Crystal	Space group	Theory	Volume [Å³ per atom]
Ca2ZnAl3	R-3m	r²SCAN	20.7
LiBS2O8	No. 5	GGA-PBE	12.3